Simulation summary

LiSeAsS (Pm) by PBEsol → onset of strong absorption (10 per μm) 0.704 eV, refractive index at 589 nm 2.258, refractive index at 193 nm 2.061, extinction coefficient at 193 nm 1.837
Na₅CuAs₂ (C2/m) by HSE06 → onset of strong absorption (10 per μm) 2.231 eV, reflectance at 589 nm 30.33 %, refractive index at 589 nm 3.433, extinction coefficient at 589 nm 0.243, refractive index at 193 nm 1.123, extinction coefficient at 193 nm 1.896
BiSc₃O₆ (R3̄) by LDA → onset of strong absorption (10 per μm) 3.773 eV, reflectance at 589 nm 18.02 %, refractive index at 589 nm 2.475, extinction coefficient at 589 nm 0.000, refractive index at 193 nm 2.113, extinction coefficient at 193 nm 1.584
cubic magnesium germanide by LDA → onset of strong absorption (10 per μm) 1.599 eV, reflectance at 589 nm 52.21 %, refractive index at 589 nm 5.833, extinction coefficient at 589 nm 1.460, refractive index at 193 nm 0.417, extinction coefficient at 193 nm 2.086 [observed: refractive index = 3.9 (at 550 nm, approximate value)]
Sb₂STe₂ (P2/m), uniaxial ε_[010] = +2%, ε_⊥ = 0 by r2SCAN+rVV10 → onset of strong absorption (10 per μm) 0.960 eV, reflectance at 589 nm 62.60 %, refractive index at 589 nm 5.141, extinction coefficient at 589 nm 4.156, refractive index at 193 nm 0.991, extinction coefficient at 193 nm 1.427
Ba2LaAcO4Cl2 (Amm2) by r2SCAN → onset of strong absorption (10 per μm) 5.147 eV, reflectance at 589 nm 10.62 %, refractive index at 589 nm 1.967, extinction coefficient at 589 nm 0.000, refractive index at 193 nm 2.490, extinction coefficient at 193 nm 0.787
Na₂ScBiSe₂S₂ (P2/m), (001) biaxial strain, ε = +1% by v2-sregTM → onset of strong absorption (10 per μm) 2.472 eV, reflectance at 589 nm 30.18 %, refractive index at 589 nm 3.438, extinction coefficient at 589 nm 0.013, refractive index at 193 nm 1.053, extinction coefficient at 193 nm 1.412
diantimony trioxide (C2/m) by r2SCANh → onset of strong absorption (10 per μm) 3.176 eV, reflectance at 589 nm 20.07 %, refractive index at 589 nm 2.623, extinction coefficient at 589 nm 0.000, refractive index at 193 nm 1.752, extinction coefficient at 193 nm 1.802 [observed: Sb2O3 (valentinite): refractive index = 2.35 (at 589 nm, anisotropic crystal)]